Formula, Space group, Case, Method, Remark, Result
Sc2Ta2W3Re2, "P-3m1, trigonal", -, r²SCAN+rVV10, -, B0 206 GPa
In3AuP4, I-42m, -, PET-OMAD-S (machine-learned potential), doubtful: the cell is unstable against strain in DFT, B0 70 GPa
K2AcLaS4, P2/m, -, SOGGA, -, average volume per atom 29.0 Å^3/atom
Ba6Sr23, Fm-3m, -, DFT-r2SCAN, -, distance between nearest strontium atoms 3.95 Å; dNN(Ba–Sr) 4.69 Å
PdAg4Au5, "P-1, triclinic", -, DFT-r2SCAN, -, Pd 4d orbital occupancy per atom 9.5; EF-referenced center of mass of the occupied Pd 4d partial DOS -2.21 eV; Ag 4d orbital occupancy per atom 9.9; EF-referenced center of mass of the occupied Ag 4d partial DOS -4.64 eV; Au 5d orbital occupancy per atom 9.8; EF-referenced center of mass of the occupied Au 5d partial DOS -4.31 eV
ZnSn3Sb4, R3m, -, r²SCAN+rVV10, -, total DOS at the Fermi energy calculated with SOC 0.17 per eV per atom
TaVO5, Pnma, -, DFT-r2SCAN, -, m*_DOS (electrons) 0.78 m_0; effective DOS Nc (T = 300 K) 1.7e+19 cm⁻³; energy distance from the lowest conduction band to the next 0.08 eV; hole effective mass mp* 2.7 m_0; hole density-of-states effective mass 5.8 m_0; valence band effective density of states Nv at 300 K 3.5e+20 cm⁻³
bismuthinite (Bi2S3), "Pnma, orthorhombic", +1.2% shear strain between [010] and [100], PET-OMat-S+D3(BJ) (machine-learned potential), -, strain-induced change in total energy 0.291 meV/atom; shear stress component 0.272 GPa
TaP2Se6, "R3, rhombohedral", -, r²SCAN+rVV10, -, reflectivity at 450 nm 30 %; reflectivity at 550 nm 36 %; reflectivity at 633 nm 39 %; reflectivity at 650 nm 39 %
A15 V3Si, Pm-3n, -, DFT-PBEsol, -, lowest zone-center optical phonon frequency (negative if imaginary) 99.89 cm^-1
Cd3ZnS2Te2, "Pmm2, orthorhombic", -, WC, doubtful: it includes the strain energy of another functional's geometry, heat of formation -0.49 eV/atom
Hf4NbPd3, "P4/mmm, tetragonal", -, DFT-r2SCAN, -, main component Vzz of the EFG tensor at Nb 10.5 ×10²¹ V/m²; (Vxx − Vyy)/Vzz at the Nb site 0.00; absolute value of eQV_zz/h at the niobium nucleus 81.3 MHz; highest-frequency Nb NQR line 13.5 MHz
TaSnSSe3, "P3m1, trigonal", +3% shear strain between [11-20] and [1-100], rVV10, -, lowest zone-center optical phonon frequency (negative if imaginary) 22.01 cm^-1
cubic Hf3N4, "I-43d, cubic", sulfur at the nitrogen position, r²SCAN with HSE06 band edges, -, donor level (0/+1) above Ev 1.94 eV; donor level (0/+1) below Ec 0.00 eV
LiCdPTe4, "I-4, tetragonal", -0.8% uniaxial strain along [110], PET-OMat-S (machine-learned potential), -, lowest zone-center optical phonon frequency (negative if imaginary) 18.68 cm^-1
BaPt2Sb2, C2/m, -, DFT-r2SCAN, -, stiffness coefficient c44 17.0 GPa; stiffness coefficient c55 34.9 GPa; stiffness coefficient c66 22.1 GPa; stiffness coefficient c15 -2.9 GPa; stiffness coefficient c25 9.2 GPa; stiffness coefficient c35 0.6 GPa